At the r²SCAN level, SrMg3Si2 (C2/m, monoclinic) shows a rms displacement at 298 K (Sr, a) of 0.107 Å, a rms displacement at 298 K (Sr, b) of 0.103 Å, a rms displacement at 298 K (Sr, c) of 0.110 Å, a rms displacement at 298 K (Mg, a) of 0.100 Å, a rms displacement at 298 K (Mg, b) of 0.104 Å and a rms displacement at 298 K (Mg, c) of 0.110 Å.
According to r²SCAN, CsCa(NO2)3 (R3, rhombohedral) has a rms displacement at 298 K (Cs, c) of 0.142 Å, a rms displacement at 298 K (Cs, perpendicular to c) of 0.145 Å, a rms displacement at 298 K (Ca, c) of 0.112 Å, a rms displacement at 298 K (Ca, perpendicular to c) of 0.116 Å, a rms displacement at 298 K (N, c) of 0.150 Å and a rms displacement at 298 K (N, perpendicular to c) of 0.146 Å.
According to r2SCAN+U, Co2GeO3 (P-1, triclinic) has a rms displacement at 298 K (O, a) of 0.090 Å, a rms displacement at 298 K (O, b) of 0.101 Å and a rms displacement at 298 K (O, c) of 0.088 Å.
According to r²SCAN, SrCaTi2Ge2O10 (P21, monoclinic) has a rms displacement at 298 K (O, a) of 0.087 Å, a rms displacement at 298 K (O, b) of 0.081 Å and a rms displacement at 298 K (O, c) of 0.090 Å.
At the r2SCAN+U+rVV10 level, In2CrTiF8 (P-1) shows a rms displacement at 298 K (Ti, a) of 0.079 Å, a rms displacement at 298 K (Ti, b) of 0.111 Å, a rms displacement at 298 K (Ti, c) of 0.080 Å, a rms displacement at 298 K (F, a) of 0.119 Å, a rms displacement at 298 K (F, b) of 0.136 Å and a rms displacement at 298 K (F, c) of 0.124 Å.
According to r2SCAN+U, CoFeGe2O6 (C2/c, monoclinic) has a rms displacement at 298 K (Co, a) of 0.086 Å, a rms displacement at 298 K (Co, b) of 0.073 Å, a rms displacement at 298 K (Co, c) of 0.072 Å, a rms displacement at 298 K (Fe, a) of 0.078 Å, a rms displacement at 298 K (Fe, b) of 0.072 Å and a rms displacement at 298 K (Fe, c) of 0.072 Å.
At the r²SCAN level, La2MgO2Se2 (P-4m2) shows a rms displacement at 298 K (La, c) of 0.083 Å, a rms displacement at 298 K (La, perpendicular to c) of 0.073 Å, a rms displacement at 298 K (Mg, c) of 0.091 Å, a rms displacement at 298 K (Mg, perpendicular to c) of 0.112 Å, a rms displacement at 298 K (O, c) of 0.098 Å and a rms displacement at 298 K (O, perpendicular to c) of 0.079 Å.
According to r2SCAN+U, SrMoSbO6 (P-31c) has a rms displacement at 298 K (O, c) of 0.099 Å and a rms displacement at 298 K (O, perpendicular to c) of 0.097 Å.
At the r²SCAN level, manganese aluminum germanide (Pnma, orthorhombic) shows a rms displacement at 298 K (Ge, a) of 0.085 Å, a rms displacement at 298 K (Ge, b) of 0.081 Å and a rms displacement at 298 K (Ge, c) of 0.084 Å.
At the r2SCAN+U level, ilmenite-type MnSnO3 (R-3) shows a rms displacement at 298 K (Mn, c) of 0.083 Å, a rms displacement at 298 K (Mn, perpendicular to c) of 0.079 Å, a rms displacement at 298 K (Sn, c) of 0.070 Å, a rms displacement at 298 K (Sn, perpendicular to c) of 0.059 Å, a rms displacement at 298 K (O, c) of 0.084 Å and a rms displacement at 298 K (O, perpendicular to c) of 0.076 Å.
According to r2SCAN+rVV10, CsTl2CdCl5 (I4/mcm, tetragonal) has a rms displacement at 298 K (Cl, c) of 0.172 Å and a rms displacement at 298 K (Cl, perpendicular to c) of 0.179 Å.
According to r²SCAN, Li-natrolite (Li2Al2Si3O10·2H2O) has a rms displacement at 298 K (H, a) of 0.201 Å, a rms displacement at 298 K (H, b) of 0.217 Å, a rms displacement at 298 K (H, c) of 0.227 Å, a rms displacement at 298 K (Si, a) of 0.084 Å, a rms displacement at 298 K (Si, b) of 0.085 Å and a rms displacement at 298 K (Si, c) of 0.081 Å.